DFT results

1. Mn4Ni3Cu3Si2 in P-6m2: r2SCAN volume of the conventional unit cell (Z = 3) 445.7 Å³
2. HfTaSi in Ima2: PET-OMAD-S (machine-learned potential) conventional cell volume (Z = 4) 202.8 Å³
3. VMoNi10 in P-1: HISS volume of the unit cell 128.8 Å³, number of formula units Z 1
4. rhombohedral LaWN3: HSE06 unit cell volume (hexagonal axes) 384.9 Å³, number of formula units Z 6
5. Co2Ni2GeSi3 in Pm: PBEsol unit cell volume 95.35 Å³, number of formula units Z 1
6. In6PNAs2Sb2 in Cm: PBEsol volume of the conventional unit cell 647.5 Å³, number of formula units Z 2
7. WP4 in C2/c: r²SCAN+SOC unit cell volume 325.5 Å³, number of atoms in the cell 20
8. LiNO3 in R-3c: RPBE cell volume (hexagonal axes, Z = 6) 331.5 Å³
9. Sc4SiCBi in Cmcm: r2SCAN unit cell volume (28 atoms) 568.1 Å³
10. RuPt in R-3m: PBEsol unit cell volume (hexagonal axes, Z = 3) 84.95 Å³
11. BaAgSi3 in I4mm: LDA unit cell volume (Z = 2) 198.3 Å³, volume per atom 19.83 Å³
12. TiV3Mo4Pd4 in I4mm: PBEsol conventional cell volume (Z = 2) 348.5 Å³
13. Na2Be2AsP in P-6m2: r2SCAN unit cell volume 107.2 Å³, number of atoms in the cell 6, volume per atom 17.86 Å³
14. Pd3Au7 in Cm: r2SCAN conventional cell volume 667.6 Å³, number of formula units Z 4, volume per atom 16.69 Å³
15. Na2TaNbO6 in P4/m: MACE-MPA-0 (machine-learned potential) conventional cell volume 123.8 Å³, number of formula units Z 1
16. SnSi5Ge6 in Cm: WC unit cell volume 547.9 Å³, number of formula units Z 2
17. SrBaF4 in P4/mmm: WC unit cell volume 106.2 Å³, number of formula units Z 1
18. NpCo2Ge2 in I4/mmm: HSE06 (remark: doubtful: the cells may be in different spin or electronic states, so their differences needn't come from the stated change) cell volume V (Z = 2) 159.9 Å³
19. La2Sc2Bi2P in I4/mmm: PET-MAD-S 1.6 (machine-learned potential) cell volume (Z = 2) 403.0 Å³, volume per atom 28.78 Å³
20. CrAg3S4 in P-43m: HSE06 (remark: doubtful) unit cell volume (8 atoms) 227.6 Å³, volume per atom 28.44 Å³
21. Y6Zn5Al in Cmmm: r2SCAN unit cell volume 547.9 Å³, number of atoms in the cell 24
22. Ag2CaSrCl6 in R3: PBEsol cell volume V (hexagonal axes, 30 atoms) 773.2 Å³
23. BaB6 in Pm-3m: PBE0 cell volume 77.07 Å³, number of formula units Z 1
24. Ni2Al in I4/mmm: LAK unit cell volume 70.16 Å³, number of formula units Z 2
25. RbAuSeTe2 in C2/c: LDA unit cell volume 621.4 Å³, number of formula units Z 4
26. SrB2Se4 in Cccm: revPBE0 conventional cell volume (28 atoms) 656.5 Å³, volume per atom 23.45 Å³
27. AlB5Sb6 in Amm2: PBE+D3(BJ) unit cell volume (Z = 2) 551.9 Å³
28. YFeO3 in R3c: PBE unit-cell volume (hexagonal axes, 30 atoms) 358.4 Å³, volume per atom 11.95 Å³
29. ScGeH in Pnma: r2SCAN volume of the conventional unit cell 158.4 Å³, number of formula units Z 4
30. ZnPbBi2 in I-42d: r2SCAN unit-cell volume 577.4 Å³, number of formula units Z 4
31. Ta7MoN8 in P-6: r2SCAN unit cell volume 542.4 Å³, number of formula units Z 3
32. Si3C in P-3m1: HSE06 unit cell volume (8 atoms) 117.2 Å³